HSE06 + spin-orbit coupling run on GeAsS in Pnna, n-type carriers finished: maximum PF/τ at room temperature = 15 ×10¹⁰ W/(m K² s), maximum PF/τ at 600 K = 36 ×10¹⁰ W/(m K² s), maximum PF/τ at 900 K = 47 ×10¹⁰ W/(m K² s)
HSE06 + spin-orbit coupling run on Ba₂LaTaO₆ in P2₁/c, p-type transport finished: maximum PF/τ at room temperature = 20 ×10¹⁰ W/(m K² s), maximum PF/τ at 600 K = 29 ×10¹⁰ W/(m K² s), maximum PF/τ at 900 K = 35 ×10¹⁰ W/(m K² s)
HSE06 + spin-orbit coupling run on Ca2HfZrN4 in P2/m, holes finished: maximum PF/τ at room temperature = 5.8 ×10¹⁰ W/(m K² s), maximum PF/τ at 600 K = 17 ×10¹⁰ W/(m K² s), maximum PF/τ at 900 K = 40 ×10¹⁰ W/(m K² s)
HSE06 + spin-orbit coupling run on yttrium oxyorthogermanate in P2₁/c, n-type carriers finished: maximum PF/τ at room temperature = 2.8 ×10¹⁰ W/(m K² s), maximum PF/τ at 600 K = 7.7 ×10¹⁰ W/(m K² s), maximum PF/τ at 900 K = 14 ×10¹⁰ W/(m K² s)
HSE06 + spin-orbit coupling run on ordered Mg₀.₅Hg₀.₅Se in Pmn2₁, n-type carriers finished: maximum PF/τ at room temperature = 1.5 ×10¹⁰ W/(m K² s), maximum PF/τ at 600 K = 4.0 ×10¹⁰ W/(m K² s), maximum PF/τ at 900 K = 7.1 ×10¹⁰ W/(m K² s)
r2SCAN + spin-orbit coupling run on SrAl₂(P₂O₇)₂ in P1̄, p-type transport (remark: The holes are so heavy that they may hop rather than move in bands, which the calculation assumes) finished: maximum PF/τ at room temperature = 8.0 ×10¹⁰ W/(m K² s), maximum PF/τ at 600 K = 13 ×10¹⁰ W/(m K² s), maximum PF/τ at 900 K = 13 ×10¹⁰ W/(m K² s)
HSE06 + spin-orbit coupling run on rhombohedral scandium trifluoride in R3̄c, p-type transport (remark: The holes are so heavy that they may hop rather than move in bands, which the calculation assumes) finished: maximum PF/τ at room temperature = 32 ×10¹⁰ W/(m K² s), maximum PF/τ at 600 K = 44 ×10¹⁰ W/(m K² s), maximum PF/τ at 900 K = 48 ×10¹⁰ W/(m K² s)
HSE06 + spin-orbit coupling run on YAuO₂ in R3̄m, p-type transport finished: maximum PF/τ at room temperature = 63 ×10¹⁰ W/(m K² s), maximum PF/τ at 600 K = 100 ×10¹⁰ W/(m K² s), maximum PF/τ at 900 K = 120 ×10¹⁰ W/(m K² s)